Computed values

Compound; Symmetry; Case; experiment; Method; Remark; Result
MgMn2F6; P42/mnm; -; -; HSE06; -; computed E_g^dir 5.40 eV
C6H6N2O5; P-1; -; -; r²SCAN+rVV10; -; "distance to the convex hull 223 meV/atom; atomization energy per atom 4.97 eV/atom; mass per unit volume 1.80 g/cm^3"
PdRh3Ni4As2P2; Pmm2; -; -; HSE12; doubtful: it includes the strain energy of another functional's geometry; energy difference ΔE with respect to the I4mm ordered configuration 4.218 meV/atom
Ca2VWO6; I4/m; -; -; r²SCAN+U; -; enthalpy of formation -2.81 eV/atom
ordered Ba0.5Sr0.5Ga2; Immm; -; -; r2SCAN; -; volume per atom 27.4 Å³/atom
HgAsP; P1; -; -; r2SCAN; -; "stiffness coefficient c44 15.5 GPa; stiffness coefficient c55 22.5 GPa; stiffness coefficient c66 24.3 GPa; stiffness coefficient c14 1.0 GPa; stiffness coefficient c15 -4.7 GPa; stiffness coefficient c16 1.0 GPa"
Dy2Pd2In; P4/mbm; -; -; r2SCAN; -; "total e–ph coupling constant 0.39; relative contribution of the three lowest phonon branches to λ 21 %; superconducting transition temperature neglecting 4f magnetic moments 0.13 K; T_c (anisotropic gap, no 4f moments) 0.21 K; critical temperature T_c from McMillan's formula with 4f magnetism ignored 0.15 K; superconducting transition temperature from the Allen–Dynes equation without 4f moments 0.15 K"
ordered Cd0.5Zn0.5SiO3; P3m1; -; -; OFR2; -; median of the optical transition energies 7.178 eV
Sr2CeSnO6; P21/c; -; -; r2SCAN; -; "distance to the convex hull 6 meV/atom; atomization energy per atom 5.75 eV/atom; mass per unit volume 6.01 g/cm^3; formation energy per atom including spin-orbit coupling -2.960 eV/atom"
LaMnO3; Pnma; -; -; r²SCAN+U; -; "2p-projected electron count per O site in the occupied bands 4.9; centre of gravity of the occupied O 2p states with respect to the Fermi energy -4.24 eV"
Ca2NF; Fd-3m; O_F; -; r²SCAN with HSE06 band edges; further charges may be stable; "(−1/0) level relative to the valence band maximum 0.88 eV; (−1/0) level's depth below the conduction band minimum 2.12 eV"
Ba2Nb6O15(TeO3)2(20-1); C2/m; terminated by half a layer of O over O, from the bulk band edges; -; r2SCAN; -; VBM depth below vacuum 7.72 eV
Zr5Sn; P-62m; -; -; r2SCAN; -; "average net Bader charge per Zr atom 0.29 e; average net Bader charge per Sn atom -1.47 e"
Ag7SbSe6; R3; -; -; r2SCAN; -; enthalpy of formation -0.10 eV/atom
CeSF; P4/nmm; at 300 K; -; r2SCAN; -; "median free path ℓ of the phonons that carry heat 20 nm; median v_g (heat carriers) 2.6 km/s; median τ_ph (heat carriers) 7.2 ps"
ZnO; P63mc; -; -; PBEsol; -; lowest optical phonon frequency at Γ (imaginary shown as negative) 30.06 cm-1
ZnInGaSe3S; P1; -; -; r²SCAN+rVV10; -; "mean Bader atomic volume of zinc 14.4 Å³; mean Bader atomic volume of indium 20.1 Å³; mean Bader atomic volume of gallium 14.0 Å³; mean Bader atomic volume of selenium 31.8 Å³; mean Bader atomic volume of sulfur 28.9 Å³"
CsCrP2O7; P21/c; -; -; r²SCAN+U; -; "F_vib including zero-point energy at 50 K 90 meV/atom; F_vib including zero-point energy at 100 K 88 meV/atom; F_vib including zero-point energy at 200 K 79 meV/atom; F_vib including zero-point energy at 298 K 64 meV/atom; F_vib including zero-point energy at 600 K -14 meV/atom; F_vib including zero-point energy at 1000 K -169 meV/atom"
Ba(ClO4)2·3H2O(0001); P63/m; terminated by O3H6 over O, from the bulk band edges; -; HSE06; -; VBM depth below vacuum 8.57 eV
Ta2VB6; P6/mmm; -; -; r2SCAN; -; enthalpy of formation -0.71 eV/atom
Mn4Pt2Cu2N; P4/mmm; -; -; r2SCAN; -; K_0 148 GPa
La6Cu5Au; Immm; -; -; r2SCAN; -; enthalpy of formation -0.23 eV/atom
Sr3Ga3Al; C2/m; -; -; r2SCAN; -; "unscreened plasma energy of the conduction electrons 2.12 eV; lowest bare plasma energy over all polarisations 1.67 eV; energy of the lowest plasmon mode 11.57 eV; solar-weighted absorptance of an optically thick sample 47 %; visible light transmission (VLT) through a 10 nm film 27 %; hyperbolic window width 0.00 eV"
Rb3PaTe4; Cmmm; -; -; HSE06; -; computed VBM–CBM gap 1.53 eV
Fm-3m Pb(111) on P63/mmc Sc2O2S(0001); -; -; -; r²SCAN+rVV10 with HSE06 band edges; this method failed a lab check: a barrier's change between two metals on one substrate; "n-type Schottky barrier height 0.608 eV; p-type Schottky barrier height 2.64 eV"
BaPb2MnSe4; Cmcm; -; -; r²SCAN+rVV10; -; "electric field gradient (EFG) V_zz at barium nuclei -3.24 ×10²¹ V/m²; Ba-site field-gradient asymmetry parameter 0.96; absolute value of the nuclear quadrupole coupling constant of barium 18.5 MHz; highest zero-field quadrupole resonance frequency of the Ba nuclei 10.6 MHz; electric field gradient (EFG) V_zz at lead nuclei 7.91 ×10²¹ V/m²; Pb-site field-gradient asymmetry parameter 0.19"
Na2Bi2PaSe6; C2/m; -; -; HSE06; -; computed VBM–CBM gap 2.13 eV
Y4AuBiSe2; P2/m; -; -; r²SCAN+rVV10; -; volume per atom 26.1 Å³/atom
ScPt2Cu; Pmmm; -; -; r2SCAN; -; DOS at the Fermi level 0.27 per eV per atom
Au4ZnSn; P2/m; -; -; r2SCAN; -; "5d-projected electron count per Au site in the occupied bands 9.7; centre of gravity of the occupied Au 5d states with respect to the Fermi energy -4.63 eV; 3d-projected electron count per Zn site in the occupied bands 10; centre of gravity of the occupied Zn 3d states with respect to the Fermi energy -7.55 eV; 5s-projected electron count per Sn site in the occupied bands 1.7; centre of gravity of the occupied Sn 5s states with respect to the Fermi energy -7.00 eV"
Ga3PAs2; I-4m2; -; -; MN15; -; volume per atom 21.6 Å³/atom
PbSe; C2/m; -; PbSe (cubic, Fm-3m): band gap = 0.27 eV (300 K); LDA (VWN); -; computed VBM–CBM gap 0.00 eV